First-principles data

Calculations on ZnFeInO₄ (zinc iron indium oxide) (space group R3m) with r2SCAN+U yield a ΔHf of -1.78 eV per atom.